DFT results

Task: estimate the DFT (PBEsol) result for tetragonal KMnSe2 (space group I-4m2, no. 119) (remark: doubtful).
Answer: lattice constant c 13.47 Å

Task: estimate the DFT (r2SCAN) result for tetragonal Sc3Ni2Hg (space group P4/mmm, no. 123).
Answer: bulk modulus 104 GPa

Task: estimate the PET-OMat-S (machine-learned potential) result for rhombohedral Mg2Zn3S3Te2 (space group R3m, no. 160) (+2% uniaxial strain along [1-100]).
Answer: lowest optical phonon at the zone centre (negative if imaginary) 25.87 cm⁻¹

Task: estimate the r2SCAN+rVV10 result for carlfriesite (CaTe3O8).
Answer: formation energy -1.61 eV/atom